First-principles data

Calculations on Cu<sub>2</sub>Zn<sub>3</sub> [Imma] with r2SCAN meta-GGA yield an energy above hull of 70 meV/atom, a cohesive energy of 2.49 eV/atom, a states at Fermi level of 0.24 per eV per atom, an unenhanced Sommerfeld coefficient of 2.80 mJ/(mol K²) and a density of 7.88 g/cm³.
With r2SCAN meta-GGA, we obtain for Au<sub>4</sub>SnSb [F-43m] an energy above hull of 148 meV/atom, a cohesive energy of 3.16 eV/atom, a states at Fermi level of 0.29 per eV per atom, an unenhanced Sommerfeld coefficient of 4.08 mJ/(mol K²), a density of 13.64 g/cm³ and a formation energy with spin-orbit coupling of 0.099 eV/atom.
Calculations on V<sub>5</sub>Si<sub>3</sub> (pentavanadium trisilicide) [P6<sub>3</sub>/mcm] with r2SCAN meta-GGA yield a vibrational entropy (50 K) of 4.8 J/(mol K), a vibrational entropy (100 K) of 32.8 J/(mol K), a vibrational entropy (200 K) of 106.4 J/(mol K), a vibrational entropy (298 K) of 168.8 J/(mol K), a vibrational entropy (600 K) of 296.0 J/(mol K) and a vibrational entropy (1000 K) of 394.4 J/(mol K). As measured, V5Si3 (I4/mcm) has a standard entropy of 208.78 J/(mol K) (298 K).
Calculations on CaAl2As2O7 [R32] with r2SCAN meta-GGA yield a vibrational entropy (50 K) of 17 J/(mol K), a vibrational entropy (100 K) of 60 J/(mol K), a vibrational entropy (200 K) of 149 J/(mol K), a vibrational entropy (298 K) of 226 J/(mol K), a vibrational entropy (600 K) of 397 J/(mol K) and a vibrational entropy (1000 K) of 540 J/(mol K).